First-principles data

We ran r²SCAN on 73TiO2–27HfO2 glass (mol%) (remark: a learned potential made the glass) and found that its static dielectric constant ε0 is 25.451.